First-principles data

Sc2CuAl3 [R-3m, no. 166]
functional: r2SCAN meta-GGA
ρλ figure of merit along the worst transport axis: 12.0 ×10⁻¹⁶ Ω m²